Formula & Theory & Remark & Harmonic heat capacity (500 K) [J/(g K)] & Harmonic heat capacity (600 K) [J/(g K)] \\
\hline
a-(SiO$_2$)$_{0.56}$(CaO)$_{0.44}$ & r²SCAN+rVV10 & a learned potential made the glass & 0.910 & 0.957 \\